## Cd9Li (Pmmm)
PET-MAD-S 1.6 (machine-learned potential) results
lowest zone-centre optic mode frequency (negative when imaginary): 20.97 cm^-1

## TiRu7 (P-6m2)
DFT (PBEsol) results
lowest zone-centre optic mode frequency (negative when imaginary): -77.21 cm^-1

## SeTe2Zn3 (Pmm2)
DFT (r2SCAN) results
lowest zone-centre optic mode frequency (negative when imaginary): 40.20 cm^-1
average κ_L at 300 K: 10.27 W/m-K
Tr(κ_L)/3 at 300 K with zero isotopic mass variance: 10.62 W/m-K

## MnTeF (P3m1)
DFT-LDA results
remark: not the ground state
lowest zone-centre optic mode frequency (negative when imaginary): 118.2 cm^-1

## YCo4Ga (F-43m)
SevenNet-0 (machine-learned potential) results
lowest zone-centre optic mode frequency (negative when imaginary): 103.7 cm^-1

## AgCdSc2 (P4/mmm), on the lattice of CdY2Ag
hybrid DFT (HSE06) results
lowest zone-centre optic mode frequency (negative when imaginary): 51.61 cm^-1

## LuNbO4 (lutetium niobate) (P2/c)
DFT (PBEsol) results
lowest zone-centre optic mode frequency (negative when imaginary): 109.3 cm^-1
average κ_L at 300 K: 5.426 W/m-K
Tr(κ_L)/3 at 300 K with zero isotopic mass variance: 5.428 W/m-K

## RhSbV (F-43m), at 5 GPa
MACE-MPA-0 (machine-learned potential) results
lowest zone-centre optic mode frequency (negative when imaginary): 158.6 cm^-1

## AlGaN3Sc (P3m1), +5.4% shear strain between [0001] and [11-20]
DFT (PBEsol) results
lowest zone-centre optic mode frequency (negative when imaginary): 88.99 cm^-1
mean clamped-ion dielectric constant: 8.009
orientationally averaged refractive index in the long-wavelength limit: 2.830

## Hf5Ta2 (I4/mmm)
hybrid DFT (HSE06) results
lowest zone-centre optic mode frequency (negative when imaginary): 53.63 cm^-1

## AuAlSnS4 (I-4)
DFT (PBEsol) results
lowest zone-centre optic mode frequency (negative when imaginary): 23.81 cm^-1

## IrLiS2 (R-3m)
DFT (r2SCAN) results
remark: doubtful: two programs disagree under PBEsol
lowest zone-centre optic mode frequency (negative when imaginary): 85.56 cm^-1

## rock-salt TiC (Fm-3m), -1% uniaxial strain along [111]
MEAM (force field) results
lowest zone-centre optic mode frequency (negative when imaginary): 689.5 cm^-1

## Cs2AlF5 (cesium pentafluoroaluminate) (P4/mmm)
hybrid DFT (HSE06) results
lowest zone-centre optic mode frequency (negative when imaginary): 50.88 cm^-1

## GaLa2Si2 (Immm)
DFT (PBEsol) results
lowest zone-centre optic mode frequency (negative when imaginary): 85.19 cm^-1
total EPC strength λ: 0.817
300 K electron mean free path: 3.250 nm

## Al2Cs2P2S (C2/m), +1% biaxial strain in the (001) plane
HSE12s+SOC results
lowest zone-centre optic mode frequency (negative when imaginary): 49.96 cm^-1